DFT results

Crystal  Symmetry  System  Functional  Remark  Energy of formation [eV/atom]
orthorhombic LaV3SiBi  No. 38  -  DFT (r2SCAN)  -  -0.74
orthorhombic ZnRuGa  No. 47  -  hybrid DFT (HSE06)  -  -0.28
cubic MoMnFeAl  No. 216  -  rMS-RPBEl  doubtful: it includes the strain energy of another functional's geometry  -0.21
tetragonal CdZnGa4S8  No. 81  -  DFT (r2SCAN)  -  -0.86
triclinic MnCu8Zn2  No. 2  -  DFT (r2SCAN)  -  -0.05
GeNb3C3Sn  Pmm2  -  DFT (LDA)  doubtful: it includes the strain energy of another functional's geometry  0.28
AgAu3  I4/mmm  -  DFT (r2SCAN)  -  -0.06
CuGaxB1−xSe2 (x = 0.375)  No. 122  disordered solid solution  DFT (r2SCAN)  -  -0.31